First-principles data

Within PBEsol, SrCo3 in R-3m is found to have a DOS within ~0.2 eV of E_F of 0.900 states/eV per atom, a Fermi-surface average of v_F of 2.874 10⁵ m/s, a spin polarisation of the electronic states near the Fermi level of -31.87 % and a maximum site-projected spin moment of 1.460 Bohr magnetons. Within r2SCAN, RhTe₄Ti₂ in C2/m is found to have a largest local spin moment inside an integration sphere of 0.72 Bohr magnetons. a-Se₀.₄₄Si₀.₃₂As₀.₂₄ was studied in r²SCAN+rVV10 (remark: a learned potential made the glass), where its density equals 3.507 g/cm^3, its E equals 20.354 GPa, its average number of nearest neighbors per atom equals 2.877, its bond length (mean) equals 2.348 Å and its ΔE_form equals -0.223 eV per atom. Within r2SCAN, Ga₂MgN₄Sn in I4̄2m (remark: signs depend on the cell's orientation) is found to have a frequency-doubling coefficient d14 of 5.29 pm/V. Within r2SCAN, Pd₅PtY₄ in C2/m is found to have an enthalpy of formation of -0.96 eV per atom. Within HSE06, Zn on the Te site in MgTe₂Zn in I4̄2d is found to have a (+1/+2) charge transition level above the VBM of 1.16 eV, a (+1/+2) charge transition level below the CBM of 1.63 eV, a (0/+1) charge transition level above the VBM of 1.27 eV, a (0/+1) charge transition level below the CBM of 1.52 eV, a (-1/0) charge transition level above the VBM of 2.11 eV and a (-1/0) charge transition level below the CBM of 0.68 eV. Au₄Nb in I4/mmm was studied in r2SCAN, where its electric field gradient (EFG) V_zz at niobium nuclei equals 3.67 ×10²¹ V/m², its Nb quadrupolar asymmetry parameter η_Q equals 0.00, its size of the Nb NMR quadrupolar coupling C_Q equals 28.4 MHz and its position of the highest-frequency peak in the niobium NQR spectrum equals 4.73 MHz. Within HSE06, C₁₀H₂₁ClCuN₃Si in P1̄ is found to have a computed E_g^dir of 5.11 eV and a computed band-gap energy (incl. SOC) of 5.02 eV. Within r2SCAN, a Sn atom occupying a Ge lattice site in FeGaGe in Fddd (6.25% Sn doping) is found to have a DOS within ~0.4 eV of E_F of 0.441 states/eV per atom, a spin polarisation of the electronic states near the Fermi level of -13.81 %, a net spin magnetization integrated over the cell of 24.3 Bohr magnetons and a maximum site-projected spin moment of 1.859 Bohr magnetons. GaGeNSr₂ in P2₁/m was studied in r²SCAN + spin-orbit coupling (remark: The undoped crystal's own electrons and holes change the coefficient by 10 μV/K or more up to 10¹⁸ per cm³ at 300 K, up to 10¹⁹ at 600 K and up to 10²⁰ at 900 K, and the second set's often at heavier doping and lower temperature too. Those values hang on the gap, and on giving electrons and holes the same relaxation time. r2SCAN usually makes a gap too narrow. HSE06 gives these bands a gap of 0.50 eV), where its intrinsic carrier concentration at 300 K equals 3.4e+17 cm⁻³, its intrinsic carrier concentration at 600 K equals 7.7e+18 cm⁻³ and its intrinsic carrier concentration at 900 K equals 2.9e+19 cm⁻³. NiPdO in P4/mmm was studied in r2SCAN, where its total magnetic moment per atom equals 0.00 μ_B/atom. F₄MoNa in P2₁/c was studied in r²SCAN+U, where its enthalpy of formation equals -2.89 eV per atom. AlB₆Hf₂ in P6/mmm was studied in HSE06, where its mean atomic volume equals 9.4 A^3/atom. A neutral O monovacancy (site 3 of 4) in FeHO₂ in P1 (32-atom supercell) was studied in HISS, where its computed widest band gap in the vicinity of the Fermi level equals 4.383 eV, its computed ε(lowest unoccupied) − ε(highest occupied) equals 4.383 eV, its net spin magnetization integrated over the cell equals 0.000 Bohr magnetons and its maximum site-projected spin moment equals 4.197 Bohr magnetons. (101)-oriented NiSi contact on (111)-oriented silicon, with sulfur substituted for silicon at the interface (1.95×10¹⁴ cm⁻²) was studied in HSE06 (remark: an idealized interface; the same calculation in r2SCAN failed its lab check), where its n-type SBH equals 0.40 eV and its hole barrier height equals 0.76 eV. Ga₂In₃N₅ in I4̄m2 was studied in PET-OMAD-S (machine-learned potential), where its mean atomic volume equals 13.8 A^3/atom.